We ran r²SCANh on Be2SiP2Se (I-4m2) and found that its calculated smallest valence-to-conduction band separation at the same k-point is 2.18 eV, its crystallographic density Dx is 3.08 g/cm3 and its energy above the convex hull of competing phases is 10 meV atom⁻¹.

When α-tantalum hemicarbide (P-3m1) is calculated with DFT (PBE), the lattice constant a is 3.122 Å and the cell length c is 4.962 Å. Experimentally, Ta2C (P-3m1) has a = 3.094, c = 4.918 Å.

When Bi11SbF36 (C2) (without spin polarization) is calculated with r²SCAN0, the formation enthalpy is -2.58 eV atom⁻¹.

When CrZrAs (Pnma) is calculated with r2SCAN meta-GGA, the crystallographic density Dx is 7.17 g/cm3, the cohesive energy is 4.82 eV atom⁻¹ and the density of states at the Fermi energy is 0.27 per eV per atom.

When MnTe6O13 (R-3) is calculated with r²SCAN+U, the one-dimensional r.m.s. amplitude of vibration of manganese atoms at 0 K is 0.044 Å, the one-dimensional r.m.s. amplitude of vibration of tellurium atoms at 0 K is 0.036 Å and the one-dimensional r.m.s. amplitude of vibration of oxygen atoms at 0 K is 0.063 Å.

We ran r2SCAN meta-GGA on Eu2LiGe3 (Pnnm) and found that its free-carrier plasma energy without interband screening is 1.49 eV, its minimum unscreened plasma energy over polarizations is 0.39 eV, its lowest plasmon energy is 13.57 eV, its solar absorptance of an opaque sample is 58 %, its T_lum (film thickness 10 nm) is 33 % and its width of the energy range where the principal components of Re ε differ in sign is 0.00 eV.

We ran r2SCAN meta-GGA on skutterudite Fe4PrAs12 and found that its bare plasma frequency ωpl is 1.30 eV, its vF,rms is 1.89 ×10⁵ m/s, its ρλ is 65.7 ×10⁻¹⁶ Ω m² and its spin polarisation of the current is -55 %.

We ran r2SCAN meta-GGA on Rb2TeF6 (I4/m) and found that its energy separation between the two highest valence bands is 2.92 eV.

We ran r²SCAN+rVV10 on La6Sb3P2Te (C2/m) and found that its elastic modulus c46 is -9.9 GPa.

When the (11-20) surface of Al3GaAsSb3 (P3m1) (t_film = 6.4 Å) is calculated with sX-LDA, the calculated Eg^dir is 0.930 eV.

We ran r2SCAN meta-GGA on Cr3Ga (P4/mmm) and found that its calculated energy gap is 0.00 eV.

When Al7Au3La (R-3c) is calculated with r2SCAN meta-GGA, the g(EF) is 0.19 per eV per atom.

We ran r2SCAN meta-GGA on TiZnTeO6 (P-31c) and found that its energy separation between the two highest valence bands is 0.00 eV.

When NaBaScB2O6 (R-3) is calculated with r²SCAN + SOC, the spin-splitting energy ΔE (VB) is 0.00 meV, the VB spin-splitting coefficient α is 0.00 eV Å, the magnitude of the conduction-band spin splitting is 0.00 meV and the CB spin-splitting coefficient α is 0.00 eV Å.

When BiCa2K2Sb (P4mm) is calculated with r²SCAN+rVV10, the CBM effective mass is 0.34 m0.

We ran DD-RSH-CAM on a Zn_{As} center in Zn2SrAs2 (P-3m1) (remark: further charges may be stable) and found that its (3+/2+) thermodynamic transition level above the valence band edge is 0.02 eV, its (3+/2+) thermodynamic transition level below the conduction band edge is 1.30 eV, its (2+/+) thermodynamic transition level above the valence band edge is 0.25 eV, its (2+/+) thermodynamic transition level below the conduction band edge is 1.08 eV, its (+/0) thermodynamic transition level above the valence band edge is 0.57 eV and its (+/0) thermodynamic transition level below the conduction band edge is 0.75 eV.

We ran r2SCAN meta-GGA on AgInS2 (silver indium sulfide) (R-3m) and found that its formation enthalpy is -0.53 eV atom⁻¹.

We ran r2SCAN meta-GGA on LaRuAl11 (C2/m) and found that its L* (CIELAB colour) is 87, its a* (CIELAB colour) is 1, its CIE b* is 3 and its CIELAB chroma is 3.

When Ti2NiS4 (Fd-3m) is calculated with r2SCAN meta-GGA, the λ at the reflectance dip is 410 nm and the reflectance R(λ_dip) is 24 %.

We ran AM05 on Zr2CoNiSb2 (Fdd2) and found that its near-Fermi-level density of states (DOS, window half-width ≈ 0.4 eV) is 0.489 states/eV per atom.

When interstitial Ti diffusion in rutile tin dioxide (3+ charge state, unpaired electrons: 1) is calculated with HSE06 hybrid DFT (remark: At the lowest form or the saddle a carrier is only weakly bound, and spreads over much of the supercell; this method missed its lab check), the migration energy along the [0 0 1] direction is 0.95 eV.

When Ga5CuS8 (P-42m) is calculated with HSE06 hybrid DFT, the calculated smallest valence-to-conduction band separation at the same k-point is 2.43 eV and the calculated SOC-corrected band gap is 2.26 eV. In the lab, Ga5CuS8 (amorphous) shows a band gap of 2.0 eV (film, spray-pyrolysed).

When S on N's site in Hf3O3N2 (Cm) (site 2a at 0.82 0 0.06, in the growth that favours it most) is calculated with r²SCAN with HSE06 band edges, the formation energy in the 0 charge state with the Fermi level at the valence band maximum is 2.77 eV, the formation energy in the -1 charge state with the Fermi level at the valence band maximum is 6.72 eV, the formation energy in the -2 charge state with the Fermi level at the valence band maximum is 10.91 eV and the formation energy in the -3 charge state with the Fermi level at the valence band maximum is 15.45 eV.

When CePbTl2Se4 (P2/m) is calculated with r²SCAN+rVV10, the energy above hull (E_hull) is 14 meV atom⁻¹, the cohesive energy is 3.92 eV atom⁻¹, the crystallographic density Dx is 7.40 g/cm3 and the formation enthalpy with spin-orbit coupling is -0.988 eV atom⁻¹.

When Pd8Bi2Se (Immm) is calculated with r2SCAN meta-GGA, the absorption cross section per unit volume of a small sphere in water from 400 to 700 nm is 19 μm²/μm³ and the absorption cross section per unit volume of a small sphere in water from 700 to 1350 nm is 5.3 μm²/μm³.

When Sn2MgAs2 (Cmc21) is calculated with DFT-LDA, the calculated energy gap is 0.00 eV.

When K3PuO4(OH)2·2H2O (P21/c) is calculated with r²SCAN shifted to the HSE06 gap, the lowest photon energy with direct absorption coefficient α_dir ≥ 1 μm⁻¹ is 3.66 eV, the calculated E_onset − Eg is 0.35 eV, the lowest photon energy with direct absorption coefficient α_dir ≥ 10 μm⁻¹ is 3.75 eV, the α_dir(589 nm) is 0.00 per μm and the photovoltaic efficiency limit of a 0.5 μm film from direct optical transitions is 0.7 %.

We ran r2SCAN meta-GGA on CrYLaN4 (P21/m) and found that its first-order pressure coefficient of the electronic gap is 0.1 meV/GPa, its calculated band-gap deformation potential dE_g/d ln V is -0.01 eV, its calculated change in the smallest direct energy gap per unit volumetric strain is -0.13 eV and its bulk modulus (K) is 102 GPa.

We ran r2SCAN meta-GGA on RhMoTi2 (P4/mmm) and found that its volume per atom is 15.0 Å3/atom.

We ran EAM (force field) on Co3PdPt (Imm2) (remark: without LO-TO splitting) and found that its highest-frequency Γ mode without LO–TO splitting is 269 1/cm.

When the (10-10) surface of Lu2Se (P63/mmc) is calculated with r²SCAN+rVV10, the γ_surf is 1.07 J/m².

When Bi2Pd2Cs (C2/m) is calculated with r²SCAN+rVV10, the formation enthalpy is -0.38 eV atom⁻¹.